Simulation summary

formula	symmetry	functional	remark	result
Au6BiSc	P4/mmm	r²SCAN	-	cell volume 156.4 Å³; number of atoms in the cell 8; volume per atom 19.55 Å³
rhombohedral BiI3	R-3	BLYP	it relaxed far from the starting structure	cell volume V (hexagonal axes, Z = 6) 2141 Å³